Simulation summary

* Ra₂HfSnO₆ (space group Fm3̄m): r2SCAN shifted to the HSE06 gap onset of direct absorption at 10 per μm 6.23 eV, direct absorption at 589 nm 0.00 per μm, efficiency of an ideal solar cell 0.5 μm thick by direct absorption 0.0 %